{"formula": "Ta₂Co₂AlSb", "sg": "I4̄2d", "case": "(001) surface, top layer half a plane of Co, then Ta₂AlSb, from the bulk band edges", "xc": "r2SCAN", "E_vac − E_VBM [eV]": 4.20}
{"formula": "AgCu₂PSe₄", "sg": "I4̄2m", "xc": "r2SCAN+SOC", "remark": "The undoped crystal's own electrons and holes change the coefficient by 10 μV/K or more up to 10¹⁸ per cm³ at 600 K and up to 10¹⁹ at 900 K, and the second set's often at heavier doping and lower temperature too. Those values, of which some even have their sign reversed, hang on the gap, and on giving electrons and holes the same relaxation time. r2SCAN usually makes a gap too narrow. HSE06 gives these bands a gap of 1.22 eV", "thermoelectric power of the undoped crystal at 300 K with density-of-states scattering [uV/K]": -841, "thermoelectric power of the undoped crystal at 600 K with density-of-states scattering [uV/K]": -409, "thermoelectric power of the undoped crystal at 900 K with density-of-states scattering [uV/K]": -262}
{"formula": "Ta₄Hf₃NbC₄", "sg": "P1", "xc": "SevenNet-l3i5 (machine-learned potential)", "G_H [GPa]": 81.58, "Hill-averaged Young's modulus [GPa]": 215.9, "highest zone-center phonon frequency of the computed cell [cm⁻¹]": 673.1, "enthalpy of mixing ΔH_mix from the C2/m end members TaNbC and TaHfC [meV/atom]": -0.983, "Poisson's ratio (Voigt–Reuss–Hill average)": 0.323, "polycrystalline longitudinal elastic wave velocity v_l [km/s]": 4.902}
{"formula": "V₂CoGa", "sg": "Immm", "xc": "r2SCAN", "remark": "metallic, and in good metals electrons carry most of the heat", "B/G": 2.27, "longitudinal elastic wave velocity (v_l) [km/s]": 6.07, "shear wave velocity [km/s]": 3.20, "average acoustic velocity [km/s]": 3.57, "Debye temperature θ_D [K]": 455, "theoretical minimum κ_L [W/(m·K)]": 1.3}
{"formula": "Gd₃CdAlS₇", "sg": "P6₃", "xc": "r2SCAN", "upper limit of the phonon spectrum [cm⁻¹]": 474, "highest LO phonon frequency at Γ [cm⁻¹]": 473, "average phonon frequency ⟨ω⟩ [cm⁻¹]": 197, "θ_D (from mean phonon frequency) [K]": 378, "largest phonon band gap [cm⁻¹]": 66, "E_ZPE [meV/atom]": 36.6}
{"formula": "Ba₃SrO₄", "sg": "Pm3̄m", "xc": "r2SCAN", "elastic tensor component C11 [GPa]": 140, "elastic tensor component C12 [GPa]": 48.5, "elastic tensor component C44 [GPa]": 38.0}
{"formula": "CsC₂O₂", "sg": "C2/m", "xc": "HSE06", "computed energy gap [eV]": 4.22}
{"formula": "CsInAl₂Br₈", "sg": "R3̄", "xc": "r2SCAN+rVV10", "number of 5p electrons per cesium atom in filled states": 6.0, "Cs 5p-band center vs. VBM (occupied states) [eV]": -7.14, "number of 5s electrons per indium atom in filled states": 2.0, "In 5s-band center vs. VBM (occupied states) [eV]": -1.90, "number of 5p electrons per indium atom in filled states": 0.7, "number of 3p electrons per aluminum atom in filled states": 1.6}
{"formula": "Ca₂ZnP₂", "sg": "Cmc2₁", "case": "holes", "xc": "r2SCAN+SOC", "Seebeck coefficient α for a doping density of 1e+18/cm³ at 300 K [uV/K]": 440, "Seebeck coefficient α for a doping density of 1e+19/cm³ at 300 K [uV/K]": 251, "Seebeck coefficient α for a doping density of 1e+20/cm³ at 300 K [uV/K]": 113, "Seebeck coefficient α for a doping density of 1e+21/cm³ at 300 K [uV/K]": 49}
{"formula": "Sr₈CrRh₃O₁₆", "sg": "I4̄2m", "xc": "r2SCAN", "net magnetic moment μ [μB per atom]": 0.04}
{"formula": "Ba₁₂MoSn₄P₁₁", "sg": "P1", "xc": "r2SCANh", "formation enthalpy [eV/atom]": -0.95}
{"formula": "BaBi₂O₆", "sg": "Fddd", "case": "holes", "xc": "r2SCAN+SOC", "Seebeck coefficient α for a doping density of 1e+18/cm³ at 600 K [uV/K]": 749, "Seebeck coefficient α for a doping density of 1e+19/cm³ at 600 K [uV/K]": 551, "Seebeck coefficient α for a doping density of 1e+20/cm³ at 600 K [uV/K]": 355, "Seebeck coefficient α for a doping density of 1e+21/cm³ at 600 K [uV/K]": 179}